According to r2SCAN+rVV10, BaZnBiAs (I4/mmm) has a unit cell volume of 449.4 Å³ and a number of formula units Z of 4.
According to PET-OMat-S (machine-learned potential), La3NdTe4Cl4 (I4mm) has a unit-cell volume of 683.6 Å³ and a number of formula units Z of 2.
At the EAM (force field) level, Cu2Ta3 intermetallic (P-3m1) shows a volume of the unit cell of 81.20 Å³, a number of formula units Z of 1 and a volume per atom of 16.24 Å³.
At the EAM (force field) level, WPt4Ag3 intermetallic (I4/mmm) shows a unit-cell volume (16 atoms) of 252.0 Å³.